Q: What does r2SCAN+DMFT at 600 K with a fixed double counting give for intermetallic Ta2MnFe3 [P63/mmc]?
A: The light transmittance τ_v (metal film, thickness 10 nm, DMFT) is 13 %, the E_g from paramagnetic DMFT optics is 0.0 eV, the DMFT optical conductivity integrated up to 0.5 eV, normalized to the band-structure value is 93 %, the α_DMFT(λ = 5000 nm) is 30.5 per μm, the DMFT-calculated reflectivity R at λ = 5000 nm is 85 % and the solar-weighted absorptance of a smooth, flat surface from dynamical mean-field theory is 33.5 %.

Task: estimate the r2SCAN+DMFT at 600 K with no U on the anions and a fixed double counting result for Mn3AsH [P4/mmm].
Answer: light transmittance τ_v (metal film, thickness 10 nm, DMFT) 24 %, E_g from paramagnetic DMFT optics 0.0 eV, DMFT optical conductivity integrated up to 0.5 eV, normalized to the band-structure value 40 %, α_DMFT(λ = 5000 nm) 20.8 per μm, DMFT-calculated reflectivity R at λ = 5000 nm 79 % and solar-weighted absorptance of a smooth, flat surface from dynamical mean-field theory 42.1 %